Calculated properties

Pt2In3 in P-3m1; PBEsol with spin–orbit coupling; electrical resistivity along the a axis at 300 K: 8.8 μΩ cm; electrical resistivity along the c axis at 300 K: 18 μΩ cm
ErRh2Si2 in I4/mmm; r²SCAN; electrical resistivity along the a axis at 300 K: 25 μΩ cm; electrical resistivity along the c axis at 300 K: 12 μΩ cm